We ran r2SCAN on Rh3SnB (P4/mbm) and found that its shear modulus G is 73.7 GPa, its tensile modulus is 199 GPa, its Poisson ratio is 0.35, its ρ_calc is 10.5 g/cm³, its bulk modulus of elasticity is 217 GPa and its elastic anisotropy (universal index) is 0.14. When Li2TiGeO5 (P4/nmm) is calculated with r2SCAN0, the calculated minimum direct band gap is 7.08 eV. We ran r2SCAN+rVV10 and r2SCAN on P2TeO7 (P-1) and found that its main Raman peak position is 301 cm-1, its area percentage of the strongest Raman peak is 17, its absolute Raman scattering efficiency of the strongest line is 170 ×10⁻⁹ per cm per sr, its total Raman scattering efficiency is 960 ×10⁻⁹ per cm per sr and its average high-frequency dielectric constant ε∞ is 3.25. When Cs8MoAs14S4 (C2) is calculated with r2SCAN+rVV10, the magnetic moment per atom is 0.00 Bohr magnetons per atom. When C11H11N5O5 (P-1) is calculated with r2SCAN+rVV10, the electron density-of-states effective mass is 8.1 m_e, the electron effective density of states (Nc) at 300 K is 5.7e+20 per cm³, the energy difference between the first and second conduction bands is 0.04 eV, the hole mass is 11 m_e, the hole DOS mass mdh is 8.7 m_e and the effective DOS Nv (T = 300 K) is 6.4e+20 per cm³. We ran PET-OMat-S+D3(BJ) (machine-learned potential) on C16H22O8 (P-1) (remark: without LO-TO splitting) and found that its highest optical phonon frequency at Γ is 3088 cm-1. We ran r2SCAN+rVV10 on amorphous 76.5TiO2·14.8Nb2O5·8.6La2O3 (remark: a learned potential made the glass; this method failed its lab check; its conductivities tend to be low) and found that its thermal conductivity at 100 K from Allen-Feldman theory is 0.455 W/m-K, its thermal conductivity at 150 K from Allen-Feldman theory is 0.654 W/m-K, its thermal conductivity at 200 K from Allen-Feldman theory is 0.800 W/m-K, its thermal conductivity at 250 K from Allen-Feldman theory is 0.904 W/m-K, its thermal conductivity at 400 K from Allen-Feldman theory is 1.07 W/m-K and its thermal conductivity at 500 K from Allen-Feldman theory is 1.13 W/m-K. When Gd4Si3S12 (P21/c) is calculated with r2SCAN, the electron density-of-states effective mass is 14 m_e, the electron effective density of states (Nc) at 300 K is 1.4e+21 per cm³, the energy separation to the next conduction band of the same spin is 0.00 eV, the energy separation to the opposite-spin conduction band minimum is 0.05 eV, the hole mass is 3.2 m_e and the hole DOS mass mdh is 2.8 m_e. We ran r2SCAN+rVV10 on palladium sulfite (P2_1/m) and found that its vibrational free energy at 50 K is 84 meV atom⁻¹, its vibrational free energy at 100 K is 82 meV atom⁻¹, its vibrational free energy at 200 K is 72 meV atom⁻¹, its vibrational free energy at 298 K is 56 meV atom⁻¹, its vibrational free energy at 600 K is -27 meV atom⁻¹ and its vibrational free energy at 1000 K is -190 meV atom⁻¹. We ran PBEsol on Mg2PtAg (Cmmm) (remark: doubtful: it relaxed to a cell whose proportions differ from the given one's by over 8%) and found that its intraband plasma energy for polarisation parallel to the c axis is 5.296 eV, its direction-averaged ρλ is 10.46 10⁻¹⁶ Ω m², its basal-plane ρλ is 8.993 10⁻¹⁶ Ω m², its out-of-plane (c-axis) ρλ product is 15.56 10⁻¹⁶ Ω m², its Hill-averaged Poisson ratio is 0.364 and its longitudinal wave velocity of the polycrystalline aggregate is 3.991 km/s. When Hf3Cu4Ge2 (P-62m) is calculated with r2SCAN, the ρλ along the worst axis is 30.6 ×10⁻¹⁶ Ω m². We ran r2SCAN on YMg2Zn9 (R-3m) and found that its smallest zinc–zinc separation d_min is 2.55 Å, its Mg–Zn nearest-neighbor distance is 2.96 Å and its Y–Zn nearest-neighbor distance is 3.01 Å. We ran r2SCAN+rVV10 and r2SCAN on Ga3AsTeSe2 (Cm) (remark: signs depend on the cell's orientation) and found that its piezoelectric polarisation per unit strain, e31 is 0.04 C/m², its piezoelectric polarisation per unit strain, e32 is 0.20 C/m², its piezoelectric polarisation per unit strain, e33 is 0.15 C/m² and its piezoelectric polarisation per unit strain, e35 is -0.05 C/m². When Sr2Cr3As2O2 (I-4m2) (ε_biax = -2% in the (001) plane) is calculated with r2SCAN, the lowest q = 0 optical phonon frequency ν_opt (minus sign if imaginary) is 47.86 cm-1. We ran RPBE on yttrium gallium garnet (Ia-3d) and found that its elastic stiffness c33 is 231 GPa, its elastic stiffness c44 is 81.8 GPa and its elastic stiffness c66 is 81.8 GPa. Experiment gives Y3Ga5O12 (Ia-3d) a C44 of 95.5 GPa (garnet). When an a-Ga2O3/InGaAs2 stack is calculated with dielectric-dependent PBE0 (remark: a learned potential made the glass; this method failed its lab check), the calculated forbidden gap width of the dielectric is 4.686 eV. We ran r2SCAN on Ca2Ni3AlSi4 (P-4m2) and found that its spectral position of the reflectivity minimum is 480 nm and its R at the reflectance dip is 35 %. When NaCaMnO4 (Pnma) is calculated with r2SCAN+U, the enthalpy of formation is -2.22 eV atom⁻¹. When Cs2CdTe2 (Ibam) (evaluated at temperature T = 300 K) is calculated with r2SCAN+rVV10, the phonon frequency below which 50% of the heat is carried is 22 cm-1 and the phonon frequency below which 90% of the heat is carried is 57 cm-1. When Y2Ir2Cu (Immm) is calculated with PET-OMat-S (machine-learned potential), the lowest q = 0 optical phonon frequency ν_opt (minus sign if imaginary) is 90.45 cm-1. We ran r2SCAN+rVV10 with HSE06 band edges on a film of tantalum dioxide (100) on hexagonal gallium nitride (11-20) (remark: this method failed a lab check: a barrier's change between two metals on one substrate) and found that its n-type barrier height is 0.323 eV and its p-type barrier height is 2.88 eV. When hole transport in bis(thiourea) cadmium thiocyanate (P-1) is calculated with HSE06+SOC (remark: The holes are so heavy that they may hop rather than move in bands, which the calculation assumes), the absolute Seebeck coefficient S(T = 900 K) at doping level N = 1e+18 cm⁻³ is 869 μV/K, the absolute Seebeck coefficient S(T = 900 K) at doping level N = 1e+19 cm⁻³ is 671 μV/K, the absolute Seebeck coefficient S(T = 900 K) at doping level N = 1e+20 cm⁻³ is 472 μV/K and the absolute Seebeck coefficient S(T = 900 K) at doping level N = 1e+21 cm⁻³ is 275 μV/K. When antifluorite sodium oxide is calculated with r2SCANh, the calculated band-gap energy is 3.41 eV. We ran HSE06 on Ho on Ag's site in BaAg2MgV2O8 (P-3) (remark: 4f levels left out) and found that its E(2+/+) - E_VBM is 2.90 eV and its E_CBM - E(2+/+) is 1.52 eV.